Calculated properties

Rh2IrIn3 (space group Immm) / DFT-r2SCAN / total spin moment: 0.00 μB/formula unit
Ca1 Ga1 La2 (space group Cmcm) / DFT-r2SCAN / total spin moment: 0.00 μB/formula unit
CoPd3Ni2 (space group Amm2) / DFT-PBE (remark: another spin order may be lower) / total spin moment: 4.49 μB/formula unit
As3 Bi1 O6 (space group P2₁2₁2₁) / r²SCAN+rVV10 / total spin moment: 0.00 μB/formula unit
La1 Pt1 (space group Cmcm) / DFT-PBE / total spin moment: 0.00 μB/formula unit
wolframite-type ScTaO₄ / DFT-r2SCAN / total spin moment: 0.00 μB/formula unit
S4 Sn1 V1 (space group Imma) / TM (remark: another spin order may be lower) / total spin moment: 1.04 μB/formula unit
C2 Ce1 Mg2 (space group P3̄m1) / DFT-r2SCAN / total spin moment: 0.00 μB/formula unit
Al1 Ir1 Ni1 O6 (space group P3̄1c) / r²SCAN+U / total spin moment: 0.02 μB/formula unit
Os1 Si1 (space group Pm3̄m) / DFT-r2SCAN / total spin moment: 0.00 μB/formula unit
LaGdCu4 (space group P6/mmm) / DFT-r2SCAN / total spin moment: 0.00 μB/formula unit
Ti2FeB2 (space group Cmmm) / DFT-r2SCAN / total spin moment: 0.00 μB/formula unit